Compound & Space group & System & Method & Remark & Result \\
\hline
C$_{14}$H$_{16}$N$_{6}$NiO$_{4}$S$_{2}$ & P$\bar{1}$ & - & r²SCAN+rVV10 & - & V$_{zz}$(Ni) 3.05 ×10²¹ V/m²; electric field gradient asymmetry η at the nickel nucleus 0.19; magnitude of the Ni quadrupole coupling constant 11.9 MHz; Ni NQR frequency ν$_{NQR}$ (highest line) 6.00 MHz; V$_{zz}$(S) 21.7 ×10²¹ V/m²; electric field gradient asymmetry η at the sulfur nucleus 0.09 \\
PbHg$_{2}$ZnTe$_{4}$ & R3m & - & hybrid DFT (HSE06) & - & V/N 36.4 Å³/atom \\
NiGaS$_{2}$ & I2$_{1}$2$_{1}$2$_{1}$ & at 300 K & DFT (r2SCAN) & - & median free path ℓ of the phonons that carry heat 28 nm; median group velocity of heat-carrying phonons 2.5 km/s; median heat-carrier lifetime 10 ps \\
Zn$_{4}$SeS$_{3}$ & R3m & S$_\text{Zn}$, site 3a at 0 0 0.5 & r²SCAN with HSE06 band edges & further charges may be stable & zero-phonon line for hole capture in charge state -1 1.46 eV; classical nonradiative hole-trapping barrier (defect charge -1 before capture) 0.08 eV \\
CuRhSnS4 & Imma & at 600 K & DFT (r2SCAN) & - & lattice component of thermal conductivity (κ$_{l}$) 3.4 W/m-K; k$_{L}$ (no isotope scattering) 3.4 W/m-K; lattice thermal conductivity κ$_{L}$ for 100 nm grains 2.2 W/m-K; phonon thermal diffusivity D$_{ph}$ 1.6 mm²/s; volumetric heat capacity at constant volume 2.15 MJ/(m³ K); anharmonic phonon line width in % of frequency (heat-capacity-weighted average) 3.1 \\
Ba$_{2}$CuN$_{2}$ & I4/mmm & (100) surface plane, 4.0 Å film & HSE12s & - & theoretical bandgap energy 0.00 eV \\
Gd$_{3}$Ru$_{2}$In$_{4}$ & P$\bar{6}$ & - & DFT (r2SCAN) & the magnetic order is undecided & net magnetization 2.50 Bohr magnetons per atom \\
Mn2WAl & P4/mmm & - & DFT (r2SCAN) & - & occupation n_3d per Mn atom 5.8; barycentre of the filled part of the Mn 3d band referenced to the Fermi energy -2.35 eV; occupation n_5d per W atom 5.1; barycentre of the filled part of the W 5d band referenced to the Fermi energy -2.74 eV; occupation n_3p per Al atom 2.6; barycentre of the filled part of the Al 3p band referenced to the Fermi energy -3.58 eV \\
chalcopyrite zinc silicon nitride & - & at 1.5 GPa & DFT (r2SCAN) & - & orientation-averaged phonon thermal conductivity at 300 K 57.04 W/m-K; lattice thermal conductivity perpendicular to the c axis at 300 K 55.70 W/m-K; lattice thermal conductivity parallel to c (300 K) 59.72 W/m-K; average κ$_{L}$ at 300 K (isotopically pure) 60.08 W/m-K \\
LaMn$_{3}$Ga$_{4}$O$_{12}$ & Im$\bar{3}$ & - & r²SCAN+SOC & - & orbital magnetic moment of manganese with spins along the a axis -0.010 Bohr magnetons \\
AgGa$_{5}$Se$_{4}$S$_{4}$ & P$\bar{4}$2m & at 300 K & DFT (r2SCAN) & - & median free path ℓ of the phonons that carry heat 29 nm; median group velocity of heat-carrying phonons 1.7 km/s; median heat-carrier lifetime 15 ps \\
LaIn0.75Al0.25O3–KNbO3 heterointerface on LaIn0.75Al0.25O3(001) & - & - & a dielectric-dependent hybrid+SOC & this method failed a lab check: barrier for electrons & conduction-band offset (KNbO3 minus LaIn0.75Al0.25O3) -2.377 eV \\
Mo$_{4}$AlGeC$_{2}$ & P$\bar{6}$m2 & - & DFT (r2SCAN) & - & optical absorption per unit volume of a small spherical particle in water between 400 and 700 nm 14 μm²/μm³; optical absorption per unit volume of a small spherical particle in water between 700 and 1350 nm 4.3 μm²/μm³ \\
K$_{2}$Ag & P6/mmm & - & DFT (r2SCAN) & - & occupation n_3p per K atom 6.0; barycentre of the filled part of the K 3p band referenced to the Fermi energy -16.48 eV; occupation n_4d per Ag atom 10; barycentre of the filled part of the Ag 4d band referenced to the Fermi energy -4.40 eV \\
CaSi$_{2}$B$_{2}$O$_{8}$ & Pnma & at 300 K & DFT (r2SCAN) & - & lattice component of thermal conductivity (κ$_{l}$) 7.0 W/m-K; k$_{L}$ (no isotope scattering) 7.1 W/m-K; lattice thermal conductivity κ$_{L}$ for 100 nm grains 4.7 W/m-K; phonon thermal diffusivity D$_{ph}$ 3.1 mm²/s; volumetric heat capacity at constant volume 2.24 MJ/(m³ K); anharmonic phonon line width in % of frequency (heat-capacity-weighted average) 1.1 \\
AgGaCr$_{2}$O$_{8}$·2H$_{2}$O & P$\bar{1}$ & - & r²SCAN shifted to the HSE06 gap & - & theoretical absorption onset relative to the band gap 0.14 eV; direct-transition absorption onset at α = 10 × 10⁴ cm⁻¹ 2.98 eV; α at 589 nm (direct transitions only) 0.00 per μm; limiting efficiency of a 0.5-micrometre-thick solar cell based on the direct absorption spectrum 6.7 % \\